First-principles data

compound & space group & method & excess of the least direct gap over the band gap by DD-r2SCANH [eV] \\
\hline
triclinic Ca2ZrTiGe2O10 & #2 & DD-r²SCANH with spin-orbit coupling & 0.12 \\
Ge4SiS6 & Cc & DD-r²SCANH with spin-orbit coupling & 0.15 \\